Simulation summary

DFT-r2SCAN predicts that La2Ag6Al3 in P-62m has a real permittivity ε′ at 633 nm of -12 and an ε″(633 nm) of 15.

OFR2 predicts that Mn5Co in P-62m has a calculated band gap of 0.0 eV.